Calculated properties

## Au1 Na1 S1 (space group Cmcm)
HSE results
magnetic moment per atom: 0.00 μ_B/atom

## Tl3Bi2O4Br3 (space group P4/mmm)
r2SCANh results
magnetic moment per atom: 0.00 μ_B/atom

## rock salt ZrN, at 7.5 GPa
GGA-PBEsol results
unit-cell edge length a: 4.513 Å
crystal density: 7.606 g/cm^3
mean nearest-neighbour (NN) spacing: 2.256 Å
shortest Zr nearest-neighbour distance: 2.256 Å
maximum distance from Zr to its first-shell neighbors: 2.256 Å
volume change: -2.599 %
experiment: ZrN (B1, Fm-3m) at ambient pressure: density 7.3 g/cm³ (X-ray); ZrN (NaCl type, Fm-3m) at ambient pressure: a = 4.56 Å

## As6 Ga1 In5 (space group Pm), +1.5% biaxial strain in the (010) plane
GGA-PBE results
maximum distance from Ga to its first-shell neighbors: 2.579 Å
strain perpendicular to the (010) plane: -0.965 %

## Ag1 O2 Rb1 (space group Cmcm)
HSE results
theoretical minimum direct band gap: 3.17 eV

## wurtzite ZnSe (space group P6_3mc)
PET-OMat-S (machine-learned potential) results
lattice thermal conductivity (κ_xx + κ_yy + κ_zz)/3 at 300 K: 13.64 W/m-K
in-plane (⊥ c) lattice thermal conductivity at 300 K: 13.43 W/m-K
phonon thermal conductivity along the c-axis at 300 K: 14.06 W/m-K
isotopically pure lattice thermal conductivity κ_pure at 300 K, averaged over x, y and z: 14.31 W/m-K
experiment: ZnSe (F-43m): thermal conductivity 18 W/(m K) (polycrystal, CVD); ZnSe (cubic, F-43m): thermal conductivity 18 W/(m K) (single crystal)

## CuBr–CuI mixed crystal with 50% CuI and Li impurities at a density of 10^16.35 cm⁻³ (growth conditions: 225 °C, anion share 0.95)
VASP (PBEsol with hybrid band edges) results
log10 of the p-type carrier density in 1/cm³: 18.19
acceptor level measured from the valence-band edge: 0.194 eV
log10 of the compensating charge density in cm⁻³: 17.72

## Al1 B1 P2 (space group P3m1)
GGA-PBEsol results
lowest zone-center optical phonon frequency (negative if imaginary): 119.2 cm-1
lattice thermal conductivity (κ_xx + κ_yy + κ_zz)/3 at 300 K: 54.78 W/m-K
in-plane (⊥ c) lattice thermal conductivity at 300 K: 58.80 W/m-K
phonon thermal conductivity along the c-axis at 300 K: 46.75 W/m-K
isotopically pure lattice thermal conductivity κ_pure at 300 K, averaged over x, y and z: 55.57 W/m-K